Computed values

Ni5 Sc4 Zr1 (P4/mmm) | MACE-MPA-0 (machine-learned potential) | unit-cell volume (10 atoms): 162.2 Å³ | volume per atom: 16.22 Å³
Hg4CdTe5 (P21) | DFT (PBEsol) | unit-cell volume: 2308 Å³ | number of formula units Z: 6
TaW5Ti (Fmm2) | DFT (PBEsol) | unit-cell volume: 445.5 Å³ | number of atoms in the cell: 28 | volume per atom: 15.91 Å³
Ge4 S1 Se3 (Pm$\bar{3}$m) | DFT (PBE) | unit-cell volume: 176.7 Å³ | number of formula units Z: 1 | volume per atom: 22.09 Å³
Mo1 N3 Ta1 W1 (R3) | DFT (PBE) | unit-cell volume (hexagonal axes, 18 atoms): 188.2 Å³
Al1 Cd1 Ga1 Te4 (I$\bar{4}$) | r2SCAN meta-GGA | unit-cell volume (14 atoms): 461.7 Å³ | volume per atom: 32.98 Å³
Ag6 Sn1 Zn6 (Immm) | r2SCAN meta-GGA | unit-cell volume (26 atoms): 431.3 Å³
WO2F2 (Cc) | r2SCAN+rVV10 | unit-cell volume (20 atoms): 246.1 Å³ | volume per atom: 12.31 Å³
B4 N2 O3 (Fdd2) | r2SCAN meta-GGA | unit-cell volume: 718.6 Å³ | number of atoms in the cell: 72 | volume per atom: 9.980 Å³
Pt4 W1 (I4/m) | DFT (PBEsol) | unit-cell volume: 150.0 Å³ | number of formula units Z: 2 | volume per atom: 15.00 Å³
NaSrSb (P63/mmc) | HSE12 | unit-cell volume: 190.0 Å³ | number of atoms in the cell: 6
Cl1 Co1 H4 Mn2 (I4mm) | r2SCAN+rVV10 | unit-cell volume: 205.1 Å³ | number of atoms in the cell: 16
Mg1 Mo1 S4 (P2/c) | DFT-LDA | unit-cell volume: 231.8 Å³ | number of formula units Z: 2
Pb1 Sn1 Te2 (P4/mmm) | DFT (PBE) | unit-cell volume: 136.4 Å³ | number of atoms in the cell: 4 | volume per atom: 34.09 Å³
Si2 Ti1 (Fm$\bar{3}$m) | SevenNet-l3i5 (machine-learned potential) | unit-cell volume: 210.9 Å³ | number of atoms in the cell: 12
Al12 Lu4 Ni1 (Im$\bar{3}$m) | DFT (PBE) | unit-cell volume: 614.4 Å³ | number of atoms in the cell: 34
Al5 Ga1 Ti8 (Immm) | r2SCAN meta-GGA | unit-cell volume: 449.3 Å³ | number of formula units Z: 2
As2 S3 Y4 (P$\bar{6}$m2) | PET-OMat-S (machine-learned potential) | unit-cell volume (Z = 1): 231.9 Å³
B3 Gd1 O6 (R3) | r2SCAN meta-GGA | unit-cell volume (hexagonal axes): 247.2 Å³ | number of atoms in the cell: 30
wurtz-kesterite Li$_{2}$ZnSnSe$_{4}$ | LAK | unit-cell volume: 415.0 Å³ | number of formula units Z: 2
KSbS2 (P2/c) | DFT (PBEsol) | unit-cell volume: 205.6 Å³ | number of formula units Z: 2
Nb1 S4 V2 (P2$_{1}$/m) | r2SCAN meta-GGA | unit-cell volume (Z = 2): 263.6 Å³
Ac1 K2 Np1 S4 (P2/m) | r2SCAN+rVV10 | unit-cell volume (8 atoms): 231.4 Å³
In12Ga11Ge2P23 (P3m1) | r2SCANh | unit-cell volume (Z = 1): 1105 Å³
C3 Ge4 Si1 (P3m1) | DFT (PBE) | unit-cell volume: 118.7 Å³ | number of atoms in the cell: 8
Cu1 Eu1 O4 Sr1 (I4mm) | r2SCAN meta-GGA | unit-cell volume: 176.3 Å³ | number of formula units Z: 2
1T-PtSe2 (P-3m1) | rev-vdW-DF2 | unit-cell volume: 63.30 Å³ | number of formula units Z: 1 | volume per atom: 21.10 Å³
S4 Ti1 Zr1 (P$\bar{1}$) | r2SCAN+D3(BJ) | unit-cell volume: 125.6 Å³ | number of formula units Z: 1
Al1 H1 Se2 (Pm) | r2SCAN+D4 | unit-cell volume: 177.8 Å³ | number of atoms in the cell: 8
Fe1 O6 Ru1 Sc2 (R3) | DFT (PBEsol) | unit-cell volume (hexagonal axes): 323.7 Å³ | number of atoms in the cell: 30 | volume per atom: 10.79 Å³
Bi3 Ni3 S8 (R$\bar{3}$m) | PET-OMat-S (machine-learned potential) | unit-cell volume (hexagonal axes): 888.3 Å³ | number of atoms in the cell: 42 | volume per atom: 21.15 Å³
Al1 F5 H1 K2 O1 (P2) | r2SCAN meta-GGA | unit-cell volume (Z = 2): 276.2 Å³